rhombohedral Sc<sub>6</sub>WO<sub>12</sub> in #148, Nb substitutional on W (Nb<sub>W</sub>)
functional: HSE06
(+/-) level relative to the valence band maximum: 0.92 eV
(+/-) level's depth below the conduction band minimum: 3.73 eV

Pt<sub>2</sub>Si(100) [I4/mmm]/Cu<sub>2</sub>S(101) [P4<sub>3</sub>2<sub>1</sub>2]
functional: r2SCAN+rVV10
remark: this method failed a lab check: work of separation
work of interfacial separation: 1.75 J/m2

FeNi<sub>3</sub>(110) [Pm-3m]/PbSe(110) [Fm-3m]
functional: r2SCAN+rVV10
smallest cross-interface atomic separation: 2.38 Å

Cs2NaCmI6 in Fm-3m
functional: r2SCAN+rVV10
Cm magnetic moment: 6.80 μ_B

tetragonal BiFe<sub>2</sub>PaO<sub>8</sub> in #119
functional: r2SCAN+U
computed band gap: 0.00 eV

Ac2CuCoO6 in C2/m
functional: r2SCAN+U
net spin moment: 0.20 Bohr magnetons per atom

tetragonal Ag<sub>2</sub>TlPO<sub>4</sub> in #121
functional: AM05
minimum optical phonon frequency ω<sub>min</sub> at the Γ point (imaginary modes negative): -29.57 1/cm

Sc3Bi2 in R-3m
functional: PBEsol
mean atomic volume: 26.1 Å3/atom

Ra4CaMn2MoO12 in R3m
functional: r2SCAN+U
Curie-Weiss temperature θ<sub>CW</sub>: -45 K

monoclinic Zn<sub>3</sub>Mn<sub>3</sub>O<sub>8</sub> in #12, (001) surface, top layer Mn, then Zn, from the bulk band edges
functional: HSE06
E<sub>vac</sub> − E<sub>VBM</sub>: 2.81 eV

hexagonal Nb<sub>5</sub>Si<sub>4</sub> in #193
functional: r2SCAN
color coordinate L*: 78
colour parameter a*: 0.00
CIELAB b*: 5
CIELAB chroma C*: 5

rhombohedral HgCd<sub>3</sub>S<sub>2</sub>Se<sub>2</sub> in #160
functional: r2SCAN
enthalpy of formation: -0.63 eV per atom

trigonal Sr<sub>3</sub>Ga<sub>3</sub>Ge<sub>2</sub>TaO<sub>14</sub> in #150
functional: r2SCAN
remark: signs depend on the cell's orientation
piezo constant e11: -0.36 C/m2
piezo constant e14: 0.04 C/m2

monoclinic In<sub>2</sub>TiSe<sub>3</sub> in #11
functional: r2SCAN+rVV10
length of lattice vector a: 7.752 Å
b-axis lattice constant: 3.737 Å
c lattice constant: 10.30 Å
volumetric mass density: 5.772 g/cm3
mean nearest-neighbour distance: 2.692 Å
conventional-cell β: 97.42 deg

hexagonal Y<sub>6</sub>MnAs<sub>2</sub> in #189, (10-10) surface, 20.2 Å thick film
functional: LDA
density of states N(E) averaged over approximately E<sub>F</sub> ± 0.2 eV: 1.101 states/eV per atom
spin polarisation in the vicinity of the Fermi level: 7.53 %
largest atomic spin magnetic moment: 2.016 μ_B

monoclinic In<sub>2</sub>Sn<sub>3</sub>S<sub>7</sub> in #11
functional: r2SCAN shifted to the HSE06 gap
computed offset of the absorption onset above the band gap: 0.15 eV
direct absorption onset at α = 10 μm⁻¹: 2.09 eV
optical absorption coefficient for vertical transitions at a wavelength of 589 nm: 11 per μm
ideal solar conversion efficiency of a 0.5 micron thick PV cell without phonon-assisted absorption: 27.9 %

SrMgCr2O8 in P-3m1
functional: r2SCAN
r2SCAN gap without SOC: 2.82 eV

VMnCoRu in F-43m
functional: r2SCAN
J<sub>s</sub>: 1.13 T
degree of spin polarisation at the Fermi energy: 12 %

CsPH in P1
functional: r2SCAN
average electron effective mass: 0.55 m_e

Ruddlesden-Popper Sr2TiO4 in I4/mmm, La on Sr's site, in the growth that favours it most
functional: r2SCAN with HSE06 band edges
remark: Its formation energy is below zero at every Fermi level, so either the crystal takes up this defect in bulk, or a competing phase that would limit it isn't listed
ΔE<sub>f</sub>(q = +2) with the Fermi energy at the VBM: -3.87 eV
ΔE<sub>f</sub>(q = +1) with the Fermi energy at the VBM: -4.03 eV
ΔE<sub>f</sub>(q = 0) with the Fermi energy at the VBM: -0.51 eV

rhombohedral germanium monophosphide (GeP) in #160, temp. 600 K
functional: r2SCAN+rVV10
cubic anharmonic force as a percentage of the harmonic force at classical thermal displacements: 21
percent 4-phonon contribution to τ⁻¹ of heat-carrying phonons: 20
off-diagonal contribution to lattice thermal conductivity in percent: 0.00

orthorhombic ErAsTe in #62
functional: r2SCAN
high-frequency dielectric constant ε<sub>∞</sub>: 18.3
ε<sub>ion</sub>: 6.75
refractive index: 4.27
refractive index anisotropy (Δn): 0.631
sub-bandgap reflectance: 0.385
optical polarizability: 15.1 Å³ per formula unit

monoclinic Cu<sub>2</sub>CdTe<sub>3</sub>O<sub>8</sub>Cl<sub>2</sub> in #13
functional: r2SCAN+U+rVV10
chlorine electric field gradient (V<sub>zz</sub>): 6.01 ×10²¹ V/m²
EFG asymmetry parameter η at the Cl site: 0.26
unsigned quadrupole coupling constant (QCC) of Cl: 11.9 MHz
highest Cl NQR frequency: 6.00 MHz

hexagonal YZrZn<sub>6</sub> in #187
functional: PBEsol
remark: without LO-TO splitting
ω<sub>max</sub>(Γ): 227 1/cm

tetragonal LiSc<sub>3</sub>Ru<sub>2</sub> in #123
functional: r2SCAN
bare plasma frequency ω<sub>pl</sub>: 4.45 eV
rms Fermi velocity ⟨v_F²⟩^(1/2): 5.40 ×10⁵ m/s
product of electrical resistivity ρ and carrier mean free path λ: 14.4 ×10⁻¹⁶ Ω m²
smallest intraband plasma frequency: 3.89 eV
largest principal plasma frequency: 5.40 eV
ρλ along the most favorable axis: 10.4 ×10⁻¹⁶ Ω m²

FeNi<sub>3</sub>(110) [Pm-3m]/AlAs(110) [F-43m]
functional: r2SCAN+rVV10
smallest cross-interface atomic separation: 2.25 Å
dipole-induced potential shift at the interface: -0.227 eV

cubic YAu<sub>2</sub>Bi in #225
functional: r2SCAN
bare plasma frequency ω<sub>pl</sub>: 5.04 eV
rms Fermi velocity ⟨v_F²⟩^(1/2): 8.97 ×10⁵ m/s
product of electrical resistivity ρ and carrier mean free path λ: 18.4 ×10⁻¹⁶ Ω m²

monoclinic Ti<sub>8</sub>C<sub>3</sub>N<sub>2</sub> in #12
functional: PBEsol
compression modulus: 184 GPa

ZnGeN2 in P21/c, electrons
functional: HSE06 + spin-orbit coupling
thermopower at 600 K for a doping level of 1e+18 cm⁻³: -394 uV/K
thermopower at 600 K for a doping level of 1e+19 cm⁻³: -205 uV/K
thermopower at 600 K for a doping level of 1e+20 cm⁻³: -66 uV/K

trigonal KLiSnCl<sub>6</sub> in #163
functional: r2SCAN+rVV10
energy above hull (E<sub>hull</sub>): 29 meV atom⁻¹
E<sub>coh</sub>: 3.24 eV per atom
volumetric mass density: 2.57 g/cm3
spin-orbit-corrected formation energy per atom: -1.691 eV per atom

orthorhombic Ge<sub>2</sub>Te<sub>2</sub>S in #36
functional: r2SCAN+rVV10
density of states at the Fermi energy including spin-orbit interaction: 0.41 per eV per atom

tetragonal NiRh<sub>2</sub>Pt<sub>9</sub> in #123
functional: r2SCAN
bare plasma frequency ω<sub>pl</sub>: 6.04 eV
rms Fermi velocity ⟨v_F²⟩^(1/2): 4.14 ×10⁵ m/s
product of electrical resistivity ρ and carrier mean free path λ: 6.42 ×10⁻¹⁶ Ω m²
smallest intraband plasma frequency: 5.52 eV
largest principal plasma frequency: 6.29 eV
ρλ along the most favorable axis: 6.08 ×10⁻¹⁶ Ω m²